Computed values

rhombohedral Rb3Co2Cl8 (R-3m) / r2SCAN+U+rVV10 / net magnetic moment 0.00 μB/formula unit
monoclinic PtPd2Ni6 (C2/m) / DFT-r2SCAN (remark: another spin order may be lower) / net magnetic moment 5.62 μB/formula unit
monoclinic FeNiSe4 (C2/m) / HSEsol (remark: other calculations of this phase find no net moment) / net magnetic moment 2.25 μB/formula unit
tetragonal Cu2MnHfS4 (I-42m) / DFT-PBE (remark: not the ground state) / net magnetic moment 5.00 μB/formula unit